formula  space group  theory  remark  result
tetragonal K2MgSnO4  I-4  r²SCAN  -  unit-cell volume (Z = 2) 269.3 Å³
MnP-type PdGe  Pnma  GGA-PBEsol  -  unit-cell volume 126.6 Å³; number of formula units Z 4
orthorhombic MnPt4CoNi3  Imm2  MACE-MPA-0 (machine-learned potential)  -  unit-cell volume (18 atoms) 244.1 Å³; volume per atom 13.56 Å³
TaW7  I4/mmm  GFN1-xTB (tight binding)  -  unit-cell volume 265.5 Å³; number of formula units Z 2
orthorhombic Si3GeSn2  Imm2  DFT-LDA  -  unit-cell volume (Z = 2) 290.0 Å³; volume per atom 24.17 Å³
trigonal HfZrO  P3m1  r2SCAN+D3(BJ)  -  unit-cell volume 46.56 Å³; number of formula units Z 1
monoclinic Li3Ag3Au5  Cm  GGA-PBEsol  -  unit-cell volume (22 atoms) 350.7 Å³; volume per atom 15.94 Å³
tetragonal BaCo2As2  I4/mmm  DFT-LDA  -  unit-cell volume (Z = 2) 183.3 Å³
orthorhombic YSi3  Cmcm  HISS  -  unit-cell volume 299.2 Å³; number of atoms in the cell 16; volume per atom 18.70 Å³
trigonal Sc2InGaS6  P-3m1  GGA-PBE  -  unit-cell volume (10 atoms) 228.7 Å³
orthorhombic TaPt2  Pnma  r²SCAN  -  unit-cell volume (Z = 4) 190.7 Å³; volume per atom 15.89 Å³
orthorhombic Pb2ZrHfO6  Pmm2  MACE-MPA-0 (machine-learned potential)  -  unit-cell volume (10 atoms) 148.8 Å³
orthorhombic BiMn2O5  Pbam  r2SCANh  -  unit-cell volume (Z = 4) 368.3 Å³; volume per atom 11.51 Å³
orthorhombic Sr8Ag3Au2  Cmmm  r²SCAN  -  unit-cell volume 917.8 Å³; number of atoms in the cell 26
trigonal Sn3PtS8  P-3m1  r2SCAN+D3(BJ)  doubtful  unit-cell volume 261.9 Å³; number of atoms in the cell 12
trigonal YMn2O6  P-31m  r²SCAN  -  unit-cell volume (9 atoms) 100.5 Å³; volume per atom 11.17 Å³
monoclinic Y4ZrSi  Cm  r²SCAN  -  unit-cell volume 5524 Å³; number of formula units Z 32
Dy3Sc2Te7  C2/m  r²SCAN  -  unit-cell volume (24 atoms) 725.5 Å³; volume per atom 30.23 Å³
rhombohedral AgCuF6  R-3  HISS  -  unit-cell volume (hexagonal axes) 306.7 Å³; number of atoms in the cell 24; volume per atom 12.78 Å³
CuPbAsO4  P-1  r2SCAN+rVV10  -  unit-cell volume (14 atoms) 205.7 Å³
orthorhombic Hf4TiW  Amm2  PET-OMat-S (machine-learned potential)  -  unit-cell volume 245.3 Å³; number of atoms in the cell 12
hexagonal NaNbTe2  P-6m2  r2SCAN+rVV10  -  unit-cell volume 101.1 Å³; number of formula units Z 1
tetragonal Ba3O(CO4)  I4/mcm  r²SCAN  -  unit-cell volume (Z = 4) 554.8 Å³
PdAsS  P213  r2SCAN+rVV10  -  unit-cell volume (12 atoms) 212.4 Å³